Calculated properties

| Compound | System | Method | Proportion of heat-carrying phonon scattering due to four-phonon interactions in an r2SCAN BTE calculation at 300 K [%] | Phonon MFP at 50% of cumulative κL at 300 K from the Boltzmann transport equation with r2SCAN [nm] |
|---|---|---|---|---|
| α-SnO | temperature: 300 | r2SCAN+rVV10 | 6.1 | 31.3 |